Within r2SCAN meta-GGA, tetragonal Sr3Fe2O5Cl2 [I4/mmm] is found to have a mean spins with what they induce (Fe) of 4.61 μB. cubic SrAg3Mn4O12 [Im-3] was studied in r2SCAN meta-GGA, where its mean spins with what they induce (Mn) equals 3.42 μB. orthorhombic Cu2MgO4 [Cmcm] was studied in r2SCAN meta-GGA, where its mean spins with what they induce (Cu) equals 1.46 μB. Sc4CoNi2Zn [R-3m] was studied in r2SCAN meta-GGA, where its mean spins with what they induce (Co) equals 0.97 μB. rhombohedral Ag2Mn(BO3)2 [R-3] was studied in r2SCAN+U, where its mean spins with what they induce (Mn) equals 3 μB. monoclinic CrTaMoO6 [C2/c] was studied in r2SCAN+U, where its mean spins with what they induce (Cr) equals 3 μB and its mean spins with what they induce (Mo) equals 2 μB. orthorhombic BaAg2CrS4 [I222] was studied in r2SCAN meta-GGA, where its mean spins with what they induce (Cr) equals 2 μB. orthorhombic Mg14NiMnO16 [Pmmm] was studied in r2SCAN meta-GGA, where its mean spins with what they induce (Ni) equals 1.85 μB and its mean spins with what they induce (Mn) equals 4.88 μB. cubic NbFeIrZn [F-43m] was studied in r2SCAN meta-GGA, where its mean spins with what they induce (Fe) equals 2.16 μB. Within r2SCAN meta-GGA, ScCrN2 [R-3m] is found to have a mean spins with what they induce (Cr) of 2.72 μB.